First-principles data

orthorhombic LuCuO3 (lutetium copper oxide) [Pbcm] by r²SCAN+U → theoretical density 8.23 g/cm3, energy above the lowest-energy combination of other phases 50 meV per atom
C15H10BrFO [P-1] by r²SCAN+rVV10 → hole mass mh at 11° off the b-axis 5.6 m0, m* of holes at 11° from the normal to (100) 19 m0, hole eff. mass (6° from c) 47 m0
orthorhombic intermetallic FeNiPt4 [Cmmm] by r2SCAN → bulk modulus K 243 GPa
rhombohedral La3DyO6 (lanthanum dysprosium oxide) [R-3] by r²SCAN shifted to the HSE06 gap (remark: 4f levels left out) → photon energy at which the direct absorption coefficient reaches 1 μm⁻¹ 5.66 eV, theoretical blueshift of the absorption onset from the bandgap 0.32 eV, photon energy at which the direct absorption coefficient reaches 10 μm⁻¹ 6.17 eV, optical absorption coefficient for vertical transitions at a wavelength of 589 nm 0.00 per μm, theoretical maximum power conversion efficiency of a 0.5 μm thick solar cell from direct absorption 0.0 %
ZrTiAl4 [F-43m] by r2SCAN → interband contribution to ε2 at 0.5 eV 63, interband contribution to ε2 at 0.75 eV 45, interband contribution to ε2 at 1 eV 35, interband contribution to ε2 at 1.25 eV 33, interband contribution to ε2 at 1.5 eV 32, interband contribution to ε2 at 2 eV 26
tetragonal Cs3KSe2 (cesium potassium selenide) [P-4m2] by HSE06 → theoretical E_gap 2.6 eV
CsCl-type VRu, (100)-oriented surface, Ru-terminated, with V beneath and, on the other side, V-terminated, with Ru beneath by r2SCAN → surface energy γ̄ (mean of top and bottom surfaces) 2.64 J m⁻², average isotropic surface stress (positive = tensile) 2.6 N/m
tetragonal intermetallic Y5PtCu2 [I4/mcm] by r2SCAN → per-atom electron population of the occupied Y(4d) states 2.1, centroid of the occupied Y 4d PDOS (EF = 0) -1.71 eV, per-atom electron population of the occupied Pt(5d) states 9.0, centroid of the occupied Pt 5d PDOS (EF = 0) -3.66 eV, per-atom electron population of the occupied Cu(3d) states 9.7, centroid of the occupied Cu 3d PDOS (EF = 0) -3.29 eV
triclinic C16H20Br4CdN6O8 [P-1] by r²SCAN+rVV10 → convex hull distance ΔE_hull 267 meV per atom, crystal binding energy relative to isolated atoms 4.54 eV/atom, theoretical density 2.35 g/cm3
monoclinic LaY3In4S12 (lanthanum yttrium indium sulfide) [Pm] by r2SCAN → electron band mass 0.78 m0
tetragonal intermetallic ZrInAl [I4_1/amd] by rev-vdW-DF2 → theoretical density 6.49 g/cm3, energy above the lowest-energy combination of other phases 19 meV per atom, electronic DOS g(EF) 0.29 per eV per atom
Pd2Si [R-3m] by MACE-MPA-0 (machine-learned potential) → lowest zone-center optical phonon frequency (negative if imaginary) 110.9 cm⁻¹
(Sb0.9585Rh0.0415)2Se3 [Pnma], random alloy by HSE06 → theoretical E_gap 1.2 eV
orthorhombic PdRhO3 (palladium rhodium oxide) [Cmmm] by r2SCAN → interband contribution to ε2 at 0.5 eV 29, interband contribution to ε2 at 0.75 eV 16, interband contribution to ε2 at 1 eV 7.6, interband contribution to ε2 at 1.25 eV 6.5, interband contribution to ε2 at 1.5 eV 5.4, interband contribution to ε2 at 2 eV 8.4
adamite-type Co2(PO4)(OH) by r²SCAN+U → modulus of rigidity 40.6 GPa, Young's modulus 106 GPa, Poisson's ratio (μ) 0.31, theoretical density 3.77 g/cm3, bulk modulus B 90.2 GPa, universal elastic anisotropy index 0.61
trigonal Ge4 K2 O7 [P-3m1] by r2SCAN → bulk modulus K 57 GPa
Cs2MgBr3Cl [Immm] by r²SCAN+rVV10 → electron m* (∥ b) 0.36 m0, me*[100] 0.39 m0, electron effective mass along [001] 0.43 m0
cubic intermetallic Sc6Rh7Al16 [Fm-3m] by r2SCAN → superconducting transition temperature for μ* = 0.10 0.58 K, superconducting transition temperature for μ* = 0.16 0.00 K
Y2Se3 [C2/m] by LDA → lowest zone-center optical phonon frequency (negative if imaginary) 76.71 cm⁻¹
KZnUN3 [P21/m] by r2SCAN → electron band mass 7.90 m0
tetragonal intermetallic V5Cr4Co [P4/mmm] by r2SCAN → unscreened Drude plasma frequency ħω_p 4.65 eV, smallest eigenvalue of the unscreened plasma frequency tensor 3.70 eV, lowest plasmon frequency 10.55 eV, solar absorptivity of the opaque material 41 %, T_lum (film thickness 10 nm) 13 %, hyperbolic bandwidth 0.00 eV
KAuS [Pnma] by r2SCAN (remark: without LO-TO splitting) → highest-frequency Γ mode without LO–TO splitting 334 cm⁻¹
tetragonal intermetallic Sr2Zn3GaSn4 [P-4m2] by r2SCAN → per-atom electron population of the occupied Zn(3d) states 10, centroid of the occupied Zn 3d PDOS (EF = 0) -7.89 eV, per-atom electron population of the occupied Ga(4s) states 1.3, centroid of the occupied Ga 4s PDOS (EF = 0) -6.58 eV, per-atom electron population of the occupied Ga(4p) states 2.3, centroid of the occupied Ga 4p PDOS (EF = 0) -4.09 eV
MgLaY [I4mm] by r2SCAN → length of lattice vector a 3.849 Å, c-axis length 12.86 Å, theoretical density 4.395 g/cm3, mean NN distance 3.340 Å
monoclinic Tl3Pb2Br8 (thallium lead bromide) [C2/m] by HSE06 → theoretical energy gap for one spin direction 2.76 eV
YPtGa2 [Cmcm] by r2SCAN → CIELAB lightness L* 78, a* value 0.00, colour coordinate b* 6, chroma C* 6
tetragonal intermetallic Ga6Sn [P4/nbm] by r2SCAN → unscreened Drude plasma frequency ħω_p 6.30 eV, smallest eigenvalue of the unscreened plasma frequency tensor 6.18 eV, lowest plasmon frequency 13.73 eV, LSPR quality factor −ε′/ε″ (λ = 633 nm) 1.6, solar absorptivity of the opaque material 14 %, T_lum (film thickness 10 nm) 8 %
tetragonal Hf3Si2 (hafnium silicide) [P4/mbm], (221)-oriented surface by r2SCAN → specific surface energy 2.2 J m⁻²
monoclinic Sc3In3Ga2N8 (scandium indium gallium nitride) [Pm], Al substitutional on In (Al(In)) (site 3 of 3), 1 in 6 by PBEsol → substitutional energy -2.7 eV
trigonal Co9 H17 O21 Re1 [P3m1] by r²SCAN+U+rVV10 → heat of formation -1.2 eV/atom
orthorhombic Co2 N1 Sb1 Sr1 [Cmcm] by r2SCAN → bulk modulus K 65 GPa
tetragonal F6 H1 K3 Zn2 [I4/mmm] by r2SCAN → unsigned quadrupole coupling constant (QCC) of H 0.068 MHz, highest-frequency H NQR line 0.051 MHz